Calculated properties

Cu2HgTiS4 (I-42m, no. 121) by r²SCAN+rVV10 → energy of formation -0.77 eV/atom
SnHPO3 (C2/m, no. 12) by r2SCAN → energy of formation -1.61 eV/atom
Ba2AgSn (P21/m, no. 11) by r2SCAN → energy of formation -0.53 eV/atom
TaRh2Ni (Amm2) by HSE06 → energy of formation -0.60 eV/atom
Na4HgSb2 (R-3m, no. 166) by WC (remark: doubtful: it includes the strain energy of another functional's geometry) → energy of formation -0.35 eV/atom
CsAlSi (P4/nmm, no. 129) by r2SCAN → energy of formation -0.12 eV/atom
Ca2Ga7Ge (P-4m2) by r2SCAN → energy of formation -0.37 eV/atom
Ca6Al7 (R-3m, no. 166) by r2SCAN → energy of formation -0.21 eV/atom
InAlSe2 (I4/mcm) by PET-OMAD-S (machine-learned potential) → energy of formation -0.67 eV/atom
Cs2PbBrCl3 (I4mm) by r²SCAN+rVV10 → energy of formation -1.88 eV/atom
Sr3Ca3As4Sb2 (P-62m, no. 189) by SCAN (remark: doubtful: it includes the strain energy of another functional's geometry) → energy of formation -1.17 eV/atom
behoite (Be(OH)2) by r2SCAN → energy of formation -1.83 eV/atom; vs experiment: formation enthalpy = -905.8 kJ/mol, or -1.878 eV/atom (β, single crystal, 298.15 K, HF solution calorimetry)
Cu3Fe2(SeO3)6 (P21/c, no. 14) by r²SCAN+U → energy of formation -1.03 eV/atom
FrRuF6 (R-3m, no. 166) by r2SCAN → energy of formation -2.38 eV/atom
Ge2O3Se (C2) by r²SCAN+rVV10 → energy of formation -1.34 eV/atom
Mo6O11 (P-1, no. 2) by r²SCAN+U → energy of formation -1.97 eV/atom
SnMoS4 (Cm, no. 8) by r²SCAN+rVV10 → energy of formation -0.57 eV/atom
Na3LiNp2N6 (C2/m, no. 12) by r2SCAN → energy of formation -0.79 eV/atom
Mg3HfTi2Ir3Al3 (Imm2, no. 44) by WC (remark: doubtful: it includes the strain energy of another functional's geometry) → energy of formation -0.63 eV/atom
LiTcF5 (C2/c) by r2SCAN → energy of formation -2.65 eV/atom
KFeScS3 (P21/m, no. 11) by r2SCAN → energy of formation -1.54 eV/atom
BiCdO2Cl (P21/m, no. 11) by PBE → energy of formation -1.20 eV/atom
Ag2ZrF7 (C2/c, no. 15) by r²SCAN+rVV10 → energy of formation -2.70 eV/atom
TbMn2Ge2 (I4/mmm, no. 139) by r2SCAN → energy of formation -0.60 eV/atom
PdPt (I41/amd, no. 141) by r2SCAN → energy of formation -0.03 eV/atom
Li2ZnTe2 (Fdd2, no. 43) by r²SCAN+rVV10 → energy of formation -0.85 eV/atom
Nb6VPt (Pm-3) by PET-OMat-S (machine-learned potential) → energy of formation -0.21 eV/atom
MgTiZn2 (P4/mmm, no. 123) by r2SCAN → energy of formation -0.16 eV/atom
Zr2V2CN3 (Cmmm) by PBEsol → energy of formation -1.28 eV/atom
Cd2BiBr (Pna21) by r²SCAN+rVV10 → energy of formation -0.26 eV/atom
TaNbRu4Co2 (Pmm2, no. 25) by SevenNet-0 (machine-learned potential) → energy of formation -0.14 eV/atom
Ba3Cu2Zn2P4 (P-3m1) by r2SCAN → energy of formation -0.85 eV/atom